{"compound": "HfZr2Pd", "space_group": "Cmcm", "method": "PBEsol", "transport spin polarisation Pt (negative for minority spin) [%]": 0.00}
{"compound": "Ca3OsN3", "space_group": "Cmcm", "method": "r2SCAN", "transport spin polarisation Pt (negative for minority spin) [%]": 0.00, "minimum plasma energy ħω_p over all directions [eV]": 0.55, "largest plasma energy ħω_p along any direction [eV]": 1.15, "ρλ product [10⁻¹⁶ Ω m²]": 109.2, "resistivity–mean free path product along the most favorable axis [10⁻¹⁶ Ω m²]": 61.0, "ρλ along the worst axis [10⁻¹⁶ Ω m²]": 196.0}
{"compound": "YPd5Al2", "space_group": "I4/mmm", "method": "r2SCAN", "transport spin polarisation Pt (negative for minority spin) [%]": 0.00, "minimum plasma energy ħω_p over all directions [eV]": 3.18, "largest plasma energy ħω_p along any direction [eV]": 4.47, "ρλ product [10⁻¹⁶ Ω m²]": 21.0, "resistivity–mean free path product along the most favorable axis [10⁻¹⁶ Ω m²]": 17.5, "ρλ along the worst axis [10⁻¹⁶ Ω m²]": 35.4}